PrCd2 (Fd-3m) was studied in GGA-PBE, where its cell volume V (24 atoms) equals 622.8 Å³.